Simulation summary

triclinic In3Ga3NP4As [P1], (010)-plane biaxial strain: +0.75% / HSE06 / maximum distance from Ga to its first-shell neighbors 2.416 Å / relative change in the (010) interplanar spacing -0.543 %